Calculated properties

- Rb3KNa2Bi2 in P3m1: r²SCAN+rVV10 rms displacement along one axis at 0 K (Rb) 0.059 Å, rms displacement along one axis at 0 K (K) 0.074 Å, rms displacement along one axis at 0 K (Na) 0.081 Å, rms displacement along one axis at 0 K (Bi) 0.042 Å
- Y2AlSb in Amm2: r²SCAN+rVV10 plasma frequency 3.56 eV, rms Fermi velocity 4.89 ×10⁵ m/s, resistivity times mean free path 19.4 ×10⁻¹⁶ Ω m², lowest plasma frequency 2.05 eV, highest plasma frequency 5.17 eV, resistivity times mean free path along best axis 9.18 ×10⁻¹⁶ Ω m²
- La3Te4Br in Pnma, No. 62: r²SCAN+rVV10 hole mass (along a) 0.37 m_e, hole mass (along c) 0.91 m_e, hole mass (along b) 2.1 m_e
- LaRh3Sn2 in P6mm, No. 183: r2SCAN width of hyperbolic range 0.00 eV, mean interband ε2 from 800 to 2500 nm 24
- β-gallium monosulfide, electrons: r²SCAN with spin–orbit coupling Seebeck coefficient at 300 K (doping 1e+18 per cm³) -606 μV/K, Seebeck coefficient at 300 K (doping 1e+19 per cm³) -408 μV/K, Seebeck coefficient at 300 K (doping 1e+20 per cm³) -217 μV/K, Seebeck coefficient at 300 K (doping 1e+21 per cm³) -55 μV/K
- FeCo4Ni in P3m1, No. 156: r2SCAN formation energy 0.01 eV per atom
- RbBa2Cr2F11 in I4/mmm: r²SCAN+U electron density of states mass 4.2 m_e, effective density of conduction states at 300 K 2.2e+20 per cm³, distance to the next conduction band of its spin 0.20 eV, hole mass 45 m_e, hole density of states mass 21 m_e, effective density of valence states at 300 K 2.4e+21 per cm³
- ordered In0.375Al0.625P0.75Sb0.25 in Cm, No. 8, neutral missing In atom (site 1 of 3), 48-atom host supercell, chemical potentials taken from the elemental phases: PET-OMAD-S (machine-learned potential) formation energy 3.30 eV
- Sr2RhPtGa4 in Amm2, No. 38: r2SCAN electrons per atom (filled shells, Ga 4p) 2.3, band centre from the Fermi level (filled shells, Ga 4p) -2.82 eV
- Cs4FeSe4 in P42/nmc: r²SCAN+rVV10 field gradient Vzz (Cs) 6.02 ×10²¹ V/m², field gradient's asymmetry (Cs) 0.17, quadrupole coupling size (Cs) 0.499 MHz, highest NQR line (Cs) 0.107 MHz, field gradient Vzz (Fe) 1.31 ×10²¹ V/m², field gradient's asymmetry (Fe) 0.00
- In2GaN3 in Pm: HSE06 lattice constant a 5.919 Å, lattice constant b 3.400 Å, lattice constant c 8.356 Å, density 6.742 g/cm³, mean distance to the nearest neighbour 2.034 Å, β of the conventional cell 90.29 °
- C12A7:e- in I-43d, No. 220, neutral missing Ca atom, Ca-rich: r2SCAN unrelaxed formation energy 3.65 eV